RuRhFe2P4 (Pm, No. 6) / PBEsol+DMFT / γel: 13.568 mJ/(mol K²)
bulk Ag3In / r2SCAN / relative volume change upon formation from the pure elements: -6.12 % / enthalpy of formation: -15.88 kJ/mol / ΔE vs. competing phases: 1.72 kJ/mol / modulus of elasticity: 61.1 GPa / B: 91 GPa / shear modulus (μ): 22 GPa
YIr12B6 (R-3m, No. 166) / r2SCAN / hull distance: 97 meV/atom / cohesive energy Ec: 6.96 eV atom⁻¹ / DOS at EF: 0.69 per eV per atom / γ_band: 31.0 mJ/(mol K²) / crystallographic density Dx: 16.69 g cm⁻³ / formation energy with SOC: -0.276 eV atom⁻¹
a-WBN (atomic ratio W:B:N = 56:10:34) / r2SCAN (remark: a learned potential made the glass) / vibrational entropy at 300 K: 2.91 k_B per atom / vibrational zero-point energy: 60.7 meV/atom
TlSn2Cl5 (I4/mcm, No. 140) / r²SCAN+rVV10 / heat capacity at constant volume (50 K): 103.2 J/(mol K) / heat capacity at constant volume (100 K): 157.6 J/(mol K) / heat capacity at constant volume (200 K): 186.4 J/(mol K) / heat capacity at constant volume (298 K): 193.6 J/(mol K) / heat capacity at constant volume (600 K): 197.6 J/(mol K) / heat capacity at constant volume (1000 K): 199.2 J/(mol K)
NiB (Cmcm, No. 63) / PBEsol+DMFT / γel: 1.442 mJ/(mol K²)
Pt4Ni4Ga (I4/mmm, No. 139), (100) surface, d_slab = 7.8 Å / PBEsol+DMFT / γel: 80.127 mJ/(mol K²)
W3NbAl2N2 (P3m1, No. 156) / PBEsol+DMFT / γel: 13.568 mJ/(mol K²)
Ba3YRhO6 (R-3c) / r2SCAN / heat capacity at constant volume (50 K): 51 J/(mol K) / heat capacity at constant volume (100 K): 117 J/(mol K) / heat capacity at constant volume (200 K): 197 J/(mol K) / heat capacity at constant volume (298 K): 232 J/(mol K) / heat capacity at constant volume (600 K): 263 J/(mol K) / heat capacity at constant volume (1000 K): 270 J/(mol K)
Y2FeIrSi2 (P-4m2, No. 115) / r2SCAN / hull distance: 76 meV/atom / cohesive energy Ec: 5.69 eV atom⁻¹ / DOS at EF: 0.43 per eV per atom / γ_band: 6.12 mJ/(mol K²) / crystallographic density Dx: 7.26 g cm⁻³ / formation energy with SOC: -0.792 eV atom⁻¹
MnFe3Al4 (P4/mmm, No. 123) / r2SCAN / vibrational entropy at 50 K: 6.4 J/(mol K) / vibrational entropy at 100 K: 40.0 J/(mol K) / vibrational entropy at 200 K: 122.4 J/(mol K) / vibrational entropy at 298 K: 188.0 J/(mol K) / vibrational entropy at 600 K: 318.4 J/(mol K) / vibrational entropy at 1000 K: 418.4 J/(mol K)
Sc6NbO12 (R-3, No. 148) / r2SCAN / heat capacity at constant volume (50 K): 44 J/(mol K) / heat capacity at constant volume (100 K): 141 J/(mol K) / heat capacity at constant volume (200 K): 296 J/(mol K) / heat capacity at constant volume (298 K): 372 J/(mol K) / heat capacity at constant volume (600 K): 445 J/(mol K) / heat capacity at constant volume (1000 K): 464 J/(mol K)
Sc4SiBr6 (Pbam, No. 55) / r²SCAN+rVV10 / hull distance: 0.0 meV/atom / cohesive energy Ec: 4.44 eV atom⁻¹ / DOS at EF: 0.38 per eV per atom / γ_band: 9.7 mJ/(mol K²) / crystallographic density Dx: 3.65 g cm⁻³
TiFe2Co3 (Cmmm, No. 65) / r2SCAN / hull distance: 19 meV/atom / cohesive energy Ec: 4.96 eV atom⁻¹ / DOS at EF: 0.33 per eV per atom / γ_band: 4.62 mJ/(mol K²) / crystallographic density Dx: 7.71 g cm⁻³
Sc2RhIr (Fm-3m, No. 225) / r2SCAN / hull distance: 0.0 meV/atom / cohesive energy Ec: 6.27 eV atom⁻¹ / DOS at EF: 0.27 per eV per atom / γ_band: 2.52 mJ/(mol K²) / crystallographic density Dx: 9.66 g cm⁻³ / formation energy with SOC: -1.101 eV atom⁻¹
Ti2ZnGa3 (R-3m, No. 166), at the lattice parameters of Zr2ZnGa3 / PBEsol+DMFT / γel: 12.678 mJ/(mol K²)
YCo2In (Pmma, No. 51) / r2SCAN / hull distance: 21 meV/atom / cohesive energy Ec: 4.29 eV atom⁻¹ / DOS at EF: 0.55 per eV per atom / γ_band: 5.20 mJ/(mol K²) / crystallographic density Dx: 7.35 g cm⁻³
MnBe2 (P6_3/mmc, No. 194) / r2SCAN / hull distance: 0.0 meV/atom / cohesive energy Ec: 3.85 eV atom⁻¹ / DOS at EF: 0.19 per eV per atom / γ_band: 1.35 mJ/(mol K²) / crystallographic density Dx: 4.32 g cm⁻³; vs experimental value: density 4.494 g/cm³ (X-ray density)
Al2(SeO4)3 (R-3) / r2SCAN / heat capacity at constant volume (50 K): 39 J/(mol K) / heat capacity at constant volume (100 K): 112 J/(mol K) / heat capacity at constant volume (200 K): 224 J/(mol K) / heat capacity at constant volume (298 K): 289 J/(mol K) / heat capacity at constant volume (600 K): 374 J/(mol K) / heat capacity at constant volume (1000 K): 405 J/(mol K)
KAl2Br7 (P2_1/c, No. 14) / r²SCAN+rVV10 / heat capacity at constant volume (50 K): 129 J/(mol K) / heat capacity at constant volume (100 K): 179 J/(mol K) / heat capacity at constant volume (200 K): 218 J/(mol K) / heat capacity at constant volume (298 K): 233 J/(mol K) / heat capacity at constant volume (600 K): 245 J/(mol K) / heat capacity at constant volume (1000 K): 248 J/(mol K)
CoNi5Ir (I4mm, No. 107) / PBEsol+DMFT / γel: 97.30 mJ/(mol K²)
TiZn3 (P6_3/mmc, No. 194) / PBEsol+DMFT / γel: 5.960 mJ/(mol K²)
SrMnFeC2 (I-4m2) / r2SCAN / hull distance: 105 meV/atom / cohesive energy Ec: 4.99 eV atom⁻¹ / DOS at EF: 0.21 per eV per atom / γ_band: 2.50 mJ/(mol K²) / crystallographic density Dx: 5.46 g cm⁻³
double perovskite Ca2MgIrO6 / r²SCAN, quasi-harmonic to first order, at constant pressure, with the electrons' part, if any / Cp(300 K) from r2SCAN: 196 J/(mol K)
Ac4Re6O19 (I23) / r2SCAN / hull distance: 0.0 meV/atom / cohesive energy Ec: 6.40 eV atom⁻¹ / DOS at EF: 0.09 per eV per atom / γ_band: 6.1 mJ/(mol K²) / crystallographic density Dx: 9.97 g cm⁻³ / formation energy with SOC: -2.477 eV atom⁻¹
LaMgAg4Zn2 (R-3m, No. 166) / r2SCAN / hull distance: 99 meV/atom / cohesive energy Ec: 2.66 eV atom⁻¹ / DOS at EF: 0.56 per eV per atom / γ_band: 10.56 mJ/(mol K²) / crystallographic density Dx: 7.59 g cm⁻³
TiSi (P2_1/m, No. 11) / PBEsol+DMFT / γel: 1.868 mJ/(mol K²)
RuPt2Al4 (R-3m, No. 166), -2% uniaxial deformation along [0001] / PBEsol+DMFT / γel: 4.753 mJ/(mol K²)
ZnMn4S8 (R-3m, No. 166) / r2SCAN / hull distance: 68 meV/atom / cohesive energy Ec: 3.72 eV atom⁻¹ / DOS at EF: 0.14 per eV per atom / γ_band: 4.2 mJ/(mol K²) / crystallographic density Dx: 3.67 g cm⁻³
Ta6VMn5 (Cmmm, No. 65) / r2SCAN / hull distance: 42 meV/atom / cohesive energy Ec: 5.81 eV atom⁻¹ / DOS at EF: 0.39 per eV per atom / γ_band: 11.0 mJ/(mol K²) / crystallographic density Dx: 13.57 g cm⁻³ / formation energy with SOC: -0.106 eV atom⁻¹
Y2Rh3GaGe4 (P-4m2, No. 115) / r2SCAN / hull distance: 86 meV/atom / cohesive energy Ec: 5.07 eV atom⁻¹ / DOS at EF: 0.41 per eV per atom / γ_band: 9.6 mJ/(mol K²) / crystallographic density Dx: 7.88 g cm⁻³
Ti2MnIr2AgGa2 (P-4m2, No. 115) / r2SCAN / hull distance: 130 meV/atom / cohesive energy Ec: 4.95 eV atom⁻¹ / DOS at EF: 0.50 per eV per atom / γ_band: 9.44 mJ/(mol K²) / crystallographic density Dx: 11.02 g cm⁻³ / formation energy with SOC: -0.518 eV atom⁻¹